Calculated properties

GaAl4BN6 in P3m1; PET-OMat-S (machine-learned potential); volume of the conventional unit cell: 121.0 Å³; number of formula units Z: 1